Computed values

At the DFT (r2SCAN) level, ZrTiAg (P4/nmm) shows a K_0 of 110 GPa. According to PBEsol on HSE06 bands + spin-orbit coupling, tetragonal ordered YSc0.5In0.5N2 (P4mm, #99) has a μ_h (300 K, directional average) of 105.3 cm²/(V s), a hole mobility within the (001) plane at 300 K of 147.7 cm²/(V s) and a μ_p (∥ strained plane, avg., 300 K) of 147.7 cm²/(V s). According to DFT (r2SCAN), cubic InZnIr2 (Fm-3m, #225) has a DOS at the Fermi level (SOC included) of 0.27 per eV per atom. According to HSE06 + spin-orbit coupling, AlAs0.3125Sb0.6875/In0.875Al0.0625Ga0.0625As on InAs0.875P0.125(001) has a conduction band discontinuity ΔE_c (positive if higher in the second layer) of -1.129 eV, a valence band discontinuity ΔE_v (positive if higher in the first layer) of 0.107 eV, a calculated E_g(first layer) of 1.432 eV and a calculated E_g(second layer) of 0.411 eV.